First-principles data

When ordered InSb₀.₂₅As₀.₇₅ [P4̄3m] is calculated with r2SCAN+rVV10, quasi-harmonic to first order, the mean αL (r²SCAN, 300–1000 K) is 5.5 ×10⁻⁶ K⁻¹, the (∂P/∂T)_V at 300 K (r2SCAN) is 0.86 MPa/K, the r2SCAN Grüneisen parameter γ at 300 K is 0.64 and the direction-averaged linear CTE at 300 K (r2SCAN+rVV10) is 5.2 ×10⁻⁶ K⁻¹.